Computed values

At the r2SCAN+rVV10 level, C28H16Cd2N4O8 (space group P-1) shows a mean Bader basin volume (N) of 13.3 Å³, a mean Bader basin volume (H) of 6.1 Å³, a mean Bader basin volume (Cd) of 16.1 Å³, a mean Bader basin volume (C) of 9.7 Å³ and a mean Bader basin volume (O) of 16.5 Å³. According to DFT-r2SCAN, CaCeN2 (calcium cerium nitride) (space group I41/amd) has a mean Bader basin volume (Ca) of 12.4 Å³, a mean Bader basin volume (Ce) of 17.0 Å³ and a mean Bader basin volume (N) of 16.6 Å³. At the DFT-r2SCAN level, Ta2Cr3Ge (tantalum chromium germanide) (space group R-3m) shows a mean Bader basin volume (Ta) of 15.5 Å³, a mean Bader basin volume (Cr) of 12.2 Å³ and a mean Bader basin volume (Ge) of 15.9 Å³. According to r2SCAN+rVV10, Ba2ScAlTe5 (barium scandium aluminum telluride) (space group Cmc21) has a mean Bader basin volume (Ba) of 28.2 Å³, a mean Bader basin volume (Sc) of 12.3 Å³, a mean Bader basin volume (Al) of 8.6 Å³ and a mean Bader basin volume (Te) of 46.3 Å³. According to DFT-r2SCAN, HfTaNi6 (space group P-6m2) has a mean Bader basin volume (Hf) of 11.8 Å³, a mean Bader basin volume (Ta) of 12.8 Å³ and a mean Bader basin volume (Ni) of 12.2 Å³. At the DFT-r2SCAN level, Cu5Si2S7 (space group Cc) shows a mean Bader basin volume (Cu) of 13.3 Å³, a mean Bader basin volume (Si) of 6.3 Å³ and a mean Bader basin volume (S) of 23.6 Å³. At the DFT-r2SCAN level, SrLa2Pd (space group Cmcm) shows a mean Bader basin volume (Sr) of 25.5 Å³, a mean Bader basin volume (La) of 39.0 Å³ and a mean Bader basin volume (Pd) of 36.9 Å³. At the r2SCAN+rVV10 level, RhAuSb6 (space group C2/m) shows a mean Bader basin volume (Rh) of 20.1 Å³, a mean Bader basin volume (Au) of 24.4 Å³ and a mean Bader basin volume (Sb) of 27.9 Å³. According to r2SCAN+U, InVF6 (space group Fm-3m) has a mean Bader basin volume (In) of 11.0 Å³, a mean Bader basin volume (V) of 7.8 Å³ and a mean Bader basin volume (F) of 16.1 Å³. According to DFT-r2SCAN, Zr4CuGe (space group P4/mcc) has a mean Bader basin volume (Zr) of 19.0 Å³, a mean Bader basin volume (Cu) of 19.7 Å³ and a mean Bader basin volume (Ge) of 22.3 Å³. At the DFT-r2SCAN level, Sr3PdGe3 (strontium palladium germanide) (space group C2/m) shows a mean Bader basin volume (Sr) of 20.6 Å³, a mean Bader basin volume (Pd) of 27.6 Å³ and a mean Bader basin volume (Ge) of 32.3 Å³. At the r2SCAN+rVV10 level, CrNb2Se2S4 (space group Pm) shows a mean Bader basin volume (Cr) of 10.2 Å³, a mean Bader basin volume (Nb) of 12.6 Å³, a mean Bader basin volume (Se) of 25.3 Å³ and a mean Bader basin volume (S) of 23.5 Å³. At the DFT-r2SCAN level, Sc2Ni2Pt (space group P4/mbm) shows a mean Bader basin volume (Sc) of 10.3 Å³, a mean Bader basin volume (Ni) of 16.1 Å³ and a mean Bader basin volume (Pt) of 24.5 Å³. At the r2SCAN+U level, perovskite LaNiO3 (space group R-3c) shows a mean Bader basin volume (La) of 17.0 Å³, a mean Bader basin volume (Ni) of 7.2 Å³ and a mean Bader basin volume (O) of 10.9 Å³. At the DFT-r2SCAN level, Sc5Mg6Zr (space group Cmmm) shows a mean Bader basin volume (Sc) of 17.9 Å³, a mean Bader basin volume (Mg) of 21.3 Å³ and a mean Bader basin volume (Zr) of 59.4 Å³. At the DFT-r2SCAN level, NaLi3MnN3 (sodium lithium manganese nitride) (space group R-3) shows a mean Bader basin volume (Na) of 8.9 Å³, a mean Bader basin volume (Li) of 3.1 Å³, a mean Bader basin volume (Mn) of 10.2 Å³ and a mean Bader basin volume (N) of 19.4 Å³.